formula	symmetry	method	unit cell volume (Z = 2) [Å³]	volume per atom [Å³]
Ta2Ga3	P4/m, tetragonal	PBEsol	158.5	15.85